1. Ca3B2N4 (Pnnm), N vacancy, 8h site at (0.23, 0.41, 0.16), under the most favorable growth conditions for the defect: r2SCAN with HSE06 band edges (remark: further charges may be stable) formation energy with Fermi level in mid gap 0.12 eV
2. C7H7NO6Sr (P-1), O vacancy, 2i, frac. coords. 0.35 0.85 0.47, atomic μ fixed by the host's decomposition phases: r2SCAN+rVV10 with HSE06 band edges formation energy with Fermi level in mid gap 1.07 eV
3. LiTlNd2Mo4O16 (C2/c), Li-on-Nd antisite defect, in the growth regime where the defect forms most readily: r2SCAN with HSE06 band edges (remark: further charges may be stable) formation energy with Fermi level in mid gap 0.61 eV
4. Mg2Al2S5 (P-3m1), Mg vacancy, in the growth regime where the defect forms most readily: r2SCAN+rVV10 with HSE06 band edges (remark: further charges may be stable) formation energy with Fermi level in mid gap 1.47 eV
5. CsSb(PO4)2 (P-3), O-site N, 6g site at (0.06, 0.35, 0.37), under growth conditions most favorable to the defect: r2SCAN with HSE06 band edges formation energy with Fermi level in mid gap 3.69 eV
6. Ag2HgGeTe2Se2 (C2), Te vacancy, in the growth regime where the defect forms most readily: r2SCAN+rVV10 with HSE06 band edges (remark: further charges may be stable) formation energy with Fermi level in mid gap 1.39 eV
7. Ge(SeO3)2 (Pa-3), Cl on O's site, in the growth that favours it most: r2SCAN with HSE06 band edges formation energy with Fermi level in mid gap 2.44 eV
8. ZnAlON (Pmc21), Zn vacancy, at the chemical potentials of the host's decomposition phases: r2SCAN with HSE06 band edges formation energy with Fermi level in mid gap 3.92 eV
9. ScAlCO (P63mc), Sc-on-Al antisite defect, in the growth regime where the defect forms most readily: r2SCAN with HSE06 band edges formation energy with Fermi level in mid gap 1.08 eV
10. InGa2N3 (Cmc21), Ga-on-In antisite defect, at the chemical potentials of the host's decomposition phases: r2SCAN with HSE06 band edges formation energy with Fermi level in mid gap 0.23 eV
11. BaHgSe2 (Pmc21), Hg-site Eu, 2b site (0.5, 0.14, 0.51), under growth conditions most favorable to the defect: r2SCAN+rVV10 with HSE06 band edges formation energy with Fermi level in mid gap 0.89 eV
12. brownmillerite Sr2ScGaO5, interstitial H atom, in the growth regime where the defect forms most readily: r2SCAN with HSE06 band edges formation energy with Fermi level in mid gap 0.86 eV
13. ScGeSbO6 (P42nm), Ge on Sc's site, in the growth that favours it most: r2SCAN with HSE06 band edges (remark: further charges may be stable) formation energy with Fermi level in mid gap -0.57 eV
14. 2H-stannic sulfide, S-site O, in the growth regime where the defect forms most readily: r2SCAN+rVV10 with HSE06 band edges (remark: further charges may be stable) formation energy with Fermi level in mid gap 0.70 eV
15. Cu3PSe2S2 (Pmn21), Se vacancy, site 2a at 0 0.14 0.61, in the growth that favours it most: r2SCAN with HSE06 band edges (remark: further charges may be stable) formation energy with Fermi level in mid gap 0.92 eV
16. Cu2MgSnS4 (I-42m), S vacancy, in the growth that favours it most: r2SCAN with HSE06 band edges (remark: further charges may be stable) formation energy with Fermi level in mid gap 1.22 eV
17. Sr3In2P4 (Pnnm), In-site vanadium, in the growth regime where the defect forms most readily: r2SCAN+rVV10 with HSE06 band edges formation energy with Fermi level in mid gap 1.06 eV
18. LaTa3O9 (P21/m), O vacancy, Wyckoff site 2e at 0.08, 0.25, 0.99, growth conditions giving the lowest defect formation energy: r2SCAN with HSE06 band edges (remark: further charges may be stable; By its imaginary polar vibration the perfect crystal would distort at 0 K, and these numbers are for the undistorted form) formation energy with Fermi level in mid gap -2.58 eV
19. Mg2CdO3 (P-3m1), Li on Mg's site, in the growth that favours it most: r2SCAN with HSE06 band edges (remark: further charges may be stable) formation energy with Fermi level in mid gap 0.50 eV
20. C18H18Br2N2 (P21/c), N-site O, at the chemical potentials of the host's decomposition phases: r2SCAN+rVV10 with HSE06 band edges formation energy with Fermi level in mid gap 0.29 eV
21. Sn2TeSe6 (C2/m), Sn vacancy, in the growth regime where the defect forms most readily: r2SCAN+rVV10 with HSE06 band edges formation energy with Fermi level in mid gap 1.16 eV
22. CaMg(AsO4)F (C2/c), Al on Mg's site, in the growth that favours it most: r2SCAN with HSE06 band edges formation energy with Fermi level in mid gap -0.20 eV
23. SrSi7N10 (Pc), N vacancy, site 2a at 0.63 0.13 0.3, in the growth that favours it most: r2SCAN with HSE06 band edges (remark: further charges may be stable) formation energy with Fermi level in mid gap 2.66 eV
24. Ag2CdGeS4 (Pmn21), Ag vacancy, in the growth regime where the defect forms most readily: r2SCAN with HSE06 band edges formation energy with Fermi level in mid gap 0.25 eV